Simulation summary

orthorhombic BaYCuTe3 (barium yttrium copper telluride) in Cmcm | r2SCAN+rVV10 | E_form -1.48 eV per atom